Calculated properties

Q: What does r2SCAN give for Sr₂LaCu₂GaO₇ (space group Ima2, #46)?
A: The computed energy gap of the non-polar reference is 0.38 eV.